When In6Zr (Fm-3m) is calculated with r2SCAN meta-GGA, the unit-cell volume is 706.3 Å³ and the number of formula units Z is 4. We ran r2SCANh on TlGa26As27 (F-43m) and found that its conventional cell volume is 4933 Å³, its number of formula units Z is 4 and its volume per atom is 22.84 Å³. When Br4Cs2I2Ti (Immm) is calculated with HSE06 hybrid DFT, the volume of the conventional unit cell (Z = 2) is 714.9 Å³. When tetragonal zircon bismuth vanadate is calculated with r2SCAN meta-GGA, the volume of the conventional unit cell is 344.8 Å³, the number of atoms in the cell is 24 and the volume per atom is 14.37 Å³. When C4CrTa2Zr (R3m) is calculated with MACE-MPA-0 (machine-learned potential), the unit cell volume (hexagonal axes, Z = 3) is 260.5 Å³. When millerite (NiS) (R3m) is calculated with vdW-DF2, the cell volume V (hexagonal axes, 18 atoms) is 279.4 Å³. When Fe7Al12 (P-1) is calculated with r2SCAN meta-GGA, the cell volume V (Z = 1) is 257.4 Å³. When Na2O2Zn (P2_1/c) is calculated with r2SCAN meta-GGA, the conventional cell volume (20 atoms) is 258.8 Å³. When lanthanum copper oxysulfide (P4/nmm) is calculated with MACE-MPA-0 (machine-learned potential), the unit cell volume is 136.7 Å³ and the number of formula units Z is 2. When ZrTa2C3 (P2/m) is calculated with PET-OMAD-S (machine-learned potential), the cell volume V (12 atoms) is 137.2 Å³ and the volume per atom is 11.43 Å³. We ran r2SCAN meta-GGA on Al9Rh3Y2 (Cmcm) and found that its cell volume V is 926.8 Å³ and its number of formula units Z is 4. When tungsten diphosphide (Immm) is calculated with vdW-DF, the cell volume is 190.8 Å³ and the number of formula units Z is 4. When antiperovskite Ca3OSn (Pm-3m) is calculated with DFT (PBEsol), the volume of the conventional unit cell is 109.2 Å³ and the number of formula units Z is 1. When Mg4N6NbP (Cm) is calculated with DFT (PBEsol), the unit cell volume is 289.2 Å³, the number of atoms in the cell is 24 and the volume per atom is 12.05 Å³. We ran DFT (PBEsol) on HfN3Sc2 (I4/mmm) and found that its conventional cell volume is 134.2 Å³ and its number of atoms in the cell is 12. We ran HSE06 hybrid DFT on calcium disulfide (Immm) and found that its cell volume is 141.2 Å³ and its number of atoms in the cell is 6.